Formula & Space group & Case & Method & Remark & Result \\
\hline
La2Ni2GeSi & P-6m2 & - & r2SCAN & - & ε″ (interband, 0.5 eV) 47; ε″ (interband, 0.75 eV) 64; ε″ (interband, 1 eV) 32; ε″ (interband, 1.25 eV) 20; ε″ (interband, 1.5 eV) 17; ε″ (interband, 2 eV) 13 \\
Cs4KCuO2S & P4/mmm & - & MACE-MPA-0+D3(BJ) (machine-learned potential) & - & single-crystal elastic constant C44 5.09 GPa; Poisson's ratio from the Hill-averaged bulk and shear moduli 0.328; longitudinal wave velocity of the polycrystalline aggregate 3.075 km/s; transverse sound velocity vt of the polycrystalline aggregate 1.555 km/s; Debye temperature derived from elastic moduli 161.2 K \\
ZnCdTe2 & Cm, No. 8 & tellurium-on-zinc antisite (TeZn), on the 2a site, fractional coordinates 0.49, 0, 0.49 & DD-RSH-CAM & - & charge-state transition level (2+/+) referenced to the VBM 0.29 eV; charge-state transition level (2+/+) under the CBM 1.97 eV; charge-state transition level (+/0) referenced to the VBM 0.59 eV; charge-state transition level (+/0) under the CBM 1.66 eV; charge-state transition level (0/-) referenced to the VBM 1.42 eV; charge-state transition level (0/-) under the CBM 0.84 eV \\
As2P & C2/m, No. 12 & p-type carriers & HSE06 + spin-orbit coupling & - & maximum PF/τ at 300 K 11 ×10¹⁰ W/(m K² s); maximum PF/τ at 600 K 28 ×10¹⁰ W/(m K² s); maximum PF/τ at 900 K 46 ×10¹⁰ W/(m K² s) \\
LaNa9Si4S12 & C2, No. 5 & - & r2SCAN & - & formation energy relative to the convex hull 0.0 meV per atom; atomization energy per atom 3.96 eV atom⁻¹; ρ_calc 2.45 g/cm³ \\
Cs3RbPt2Bi4 & Amm2 & - & r2SCAN & - & volume per atom 40.9 Å³/atom \\
NaFr2I & P4/mmm, No. 123 & - & r2SCAN+rVV10 & - & ρλ product along the least favorable axis 113 ×10⁻¹⁶ Ω m² \\
CaLa2CeN4 & C2/m & temperature: 600, bands: hse06, carriers: electrons, doping: 19 & perturbation theory (r2SCAN) & - & ε∞ used in AMSET 9.0 \\
CrIn2F6 & P-1, No. 2 & - & r2SCAN+U & - & one-dimensional r.m.s. amplitude of vibration of indium atoms at 0 K 0.040 Å; one-dimensional r.m.s. amplitude of vibration of chromium atoms at 0 K 0.046 Å; one-dimensional r.m.s. amplitude of vibration of fluorine atoms at 0 K 0.068 Å \\
Pd2Pt7(0001) surface & P-31m, No. 162 & slab thickness = 20.3 Å & PBEsol & - & electronic density of states near the Fermi level (within about 0.2 eV) 1.950 states/eV per atom \\
NiCoZrMg & F-43m, No. 216 & - & r2SCAN & - & mean Bader charge on magnesium atoms 1.56 e; mean Bader charge on zirconium atoms 1.35 e; mean Bader charge on cobalt atoms -1.33 e; mean Bader charge on nickel atoms -1.58 e \\
amorphous In–Ga–Zn–O (14.3 at.% In, 14.3 at.% Ga, 14.3 at.% Zn and 57.1 at.% O) & - & ruthenium interstitial (Ru_i), average over sites & HSE06 & this method missed its lab check; a learned potential made the glass; only 3 of 6 sites gave a value & E_vert(0→+1) referenced to the valence band maximum 2.22 eV; energy separation from the vertical 0 → +1 level up to the conduction band edge 0.53 eV \\
PtHf2P2 & P6_3/mmc, No. 194 & - & r2SCAN & - & ε″ (interband, 0.5 eV) 32; ε″ (interband, 0.75 eV) 36; ε″ (interband, 1 eV) 32; ε″ (interband, 1.25 eV) 30; ε″ (interband, 1.5 eV) 25; ε″ (interband, 2 eV) 21 \\
V2B3 & Cmcm, No. 63 & under uniaxial strain of +1% in the [100] direction & r2SCAN & - & lowest optical-branch frequency at the BZ center (negative for an imaginary mode) 188.8 1/cm \\
Sc2RhAg & Fm-3m & - & r2SCAN & - & perceptual lightness L* 70; CIELAB red-green coordinate a* 7; b* coordinate in CIELAB colour space 9; chroma (C*ab) 12 \\
TiRbI3 & C2/m, No. 12 & - & r2SCAN+U+rVV10 shifted to the HSE06 gap & - & n∞ 1.98; ε∞ 3.93; refractive index at 589 nm 2.07; long-wavelength refractive-index anisotropy 0.075; optical anisotropy Δn (589 nm) 0.148; threshold energy for direct absorption of 1 per micrometer 2.58 eV \\
Ti3SbN & Cmcm & - & r2SCAN & - & G 63 GPa; Young's modulus 166 GPa \\
Tl2SrBa2AsP3 & Cm, No. 8 & - & r2SCAN+D3(BJ) & - & formation enthalpy -0.83 eV atom⁻¹ \\
ZnSe(110) (F-43m)/ScF3(110) (Pm-3m) heterointerface & - & - & r2SCAN+rVV10 with HSE06 band edges & - & band offset VBM(ZnSe) − VBM(ScF3) 5.08 eV; band offset CBM(ZnSe) − CBM(ScF3) -1.37 eV \\
CdMg2S3 & Fdd2, No. 43 & - & r2SCAN shifted to the HSE06 gap & - & n∞ 2.07; ε∞ 4.28; refractive index at 589 nm 2.14; long-wavelength refractive-index anisotropy 0.004; optical anisotropy Δn (589 nm) 0.006; Vd 19 \\
Al2GaCa8 & C2/m, No. 12 & - & r2SCAN & - & local magnetic moment on Ga -0.10 μB; local magnetic moment on Al -0.03 μB \\
amorphous Ti0.92La0.08O1.96 & - & - & r2SCAN+rVV10 & a learned potential made the glass & density d 4.19 g/cm³ \\
Co4Cu3CaO12 & Im-3, No. 204 & - & r2SCAN+U & without LO-TO splitting & maximum zone-center phonon frequency (no LO-TO splitting) 701 1/cm \\
PtSc6P2S3 & C2/m, No. 12 & - & r2SCAN & - & calculated E_gap with SO coupling 0.00 eV \\
InZn3CuS5 & P1, No. 1 & indium vacancy defect (VIn), on the 1a site, fractional coordinates 0.5, 0.06, 0.8 & r2SCAN with HSE06 band edges & further charges may be stable & unpaired-electron count n_unp at a net charge of +1 0.00; unpaired-electron count n_unp at a net charge of -2 1; unpaired-electron count n_unp at a net charge of -3 0.00 \\
Ga2FeS4 & I-4, No. 82 & - & r2SCAN & - & stiffness coefficient c16 7.2 GPa \\
ZnMg2SeS2 & Cmc2_1, No. 36 & nitrogen-for-selenium substitution (NSe), under the most favorable growth conditions for the defect & r2SCAN with HSE06 band edges & further charges may be stable & charge-state +3 formation energy (EF at the VB maximum) 2.44 eV; charge-state +2 formation energy (EF at the VB maximum) 2.42 eV; charge-state +1 formation energy (EF at the VB maximum) 2.67 eV; charge-state 0 formation energy (EF at the VB maximum) 2.90 eV; charge-state -1 formation energy (EF at the VB maximum) 3.82 eV \\
In3CuSr3 & C2/m, No. 12 & - & r2SCAN & - & Cu 3d PDOS per atom integrated over occupied states 9.8; centroid of the occupied Cu 3d PDOS (EF = 0) -2.83 eV; In 5s PDOS per atom integrated over occupied states 1.5; centroid of the occupied In 5s PDOS (EF = 0) -5.17 eV; In 5p PDOS per atom integrated over occupied states 2.8; centroid of the occupied In 5p PDOS (EF = 0) -1.50 eV \\
PtCo4Ti & F-43m, No. 216 & - & r2SCAN & - & average Bader volume of Ti 9.6 Å³; average Bader volume of Co 11.3 Å³; average Bader volume of Pt 19.4 Å³ \\
U2Cs5F12 & C2/m, No. 12 & - & r2SCAN+U & - & formation enthalpy -3.47 eV atom⁻¹ \\
Ag4PdBa7 & Cm, No. 8 & - & r2SCAN & - & bulk modulus B 18 GPa \\
HfSiTe & P4/nmm, No. 129 & electrons in the conduction band & HSE06 + spin-orbit coupling & - & thermoelectric power (TEP) at 600 K with doping of 1e+18 per cubic centimetre -4 uV/K; thermoelectric power (TEP) at 600 K with doping of 1e+20 per cubic centimetre -3 uV/K \\